Computed values

AgCuGeS3 (Cm) | PBE | volume of the conventional unit cell 251.0 Å³ | number of atoms in the cell 12 | volume per atom 20.91 Å³
Li4Fe3O7 (C2/m) | r2SCAN+U | unit cell volume (Z = 2) 239.7 Å³
HfZr3Se4H8 (R3m) | r2SCAN | unit cell volume (hexagonal axes) 588.4 Å³ | number of formula units Z 3
InGaAl2N4 (P3m1) | PBEsol | volume of the conventional unit cell (8 atoms) 95.07 Å³
Sc3In2AlN6 (P2/m) | PBEsol | unit cell volume (Z = 1) 134.5 Å³
ZnIn2 (Fm-3m) | PBEsol | volume of the conventional unit cell 275.1 Å³ | number of formula units Z 4 | volume per atom 22.93 Å³
Cu3Au3Ta2Se8 (C222) | HSE06 | conventional cell volume (32 atoms) 834.6 Å³
YPbS2 (P4/mmm) | PBEsol | unit cell volume 92.36 Å³ | number of formula units Z 1
titanium monosilicide (Fm-3m) | r2SCAN | unit cell volume 131.8 Å³ | number of atoms in the cell 8
ytterbium dichloride (Pnnm) | r2SCAN | unit-cell volume (6 atoms) 159.5 Å³
Fe3Au2Al2 (I4/mmm) | r2SCAN | unit-cell volume 195.3 Å³ | number of formula units Z 2 | volume per atom 13.95 Å³
Pt4InSn (Cm) | r2SCAN | volume of the conventional unit cell 205.4 Å³ | number of atoms in the cell 12
fcc elemental tin | PBE+rVV10L | cell volume 110.0 Å³ | number of atoms in the cell 4
MnPd3Cu4 (Immm) | r2SCAN | cell volume V (Z = 2) 211.4 Å³ | volume per atom 13.21 Å³
Gd3SnO (Pm-3m) | MACE-MPA-0 (machine-learned potential) | volume of the unit cell (5 atoms) 114.8 Å³
Ba2Ta2O7 (Imma) | r2SCAN | volume of the unit cell (44 atoms) 652.1 Å³
La3Sc2P4As (Immm) | r2SCAN | unit cell volume (Z = 2) 496.1 Å³
CdZnTe2 (P3m1) | PET-OMAD-S (machine-learned potential) | conventional cell volume 124.3 Å³ | number of formula units Z 1
Hf2RuPd (P4/mmm) | r2SCAN | cell volume (Z = 1) 69.92 Å³
Hf3Si2 (P4/mbm) | BEEF-vdW | volume of the unit cell 180.6 Å³ | number of formula units Z 2
Ba2TeH2 (I4/mmm) | PBEsol | unit-cell volume 257.4 Å³ | number of formula units Z 2 | volume per atom 25.74 Å³
Li2Ag5Ga (Pbam) | r2SCAN | unit cell volume (16 atoms) 258.9 Å³
La4ZnCdAs8 (I-42m) | r2SCAN | unit cell volume 691.1 Å³ | number of formula units Z 2
CaMnAs (P4/nmm) | r2SCAN | cell volume (6 atoms) 125.1 Å³ | volume per atom 20.85 Å³